Compound  Symmetry  Method  Result
Sc-Ga compound Sc3Ga  Pm-3m  SevenNet-0 (machine-learned potential)  frequency of the lowest Γ-point optical mode (negative values denote imaginary frequencies) 92.29 cm^-1
yttrium magnesium selenide (Y4MgSe7)  Cm  HSE06 with spin–orbit coupling  thermoelectric power of the undoped crystal at 600 K with density-of-states scattering -54 μV/K; thermoelectric power of the undoped crystal at 900 K with density-of-states scattering -146 μV/K
lanthanum nickel phosphide (LaNi2P2)  I4/mmm  DFT-r2SCAN  La 5d orbital occupancy per atom 2.3; La 4f orbital occupancy per atom 0.2; lanthanum 4f band centre (filled states only, Fermi level at zero) -2.04 eV; Ni 3d orbital occupancy per atom 8.9; nickel 3d band centre (filled states only, Fermi level at zero) -2.37 eV; P 3p orbital occupancy per atom 3.7
LaAu2In2  P4/nmm  DFT-r2SCAN  Bader volume averaged over La sites 24.6 Å³; Bader volume averaged over Au sites 27.3 Å³; Bader volume averaged over In sites 20.9 Å³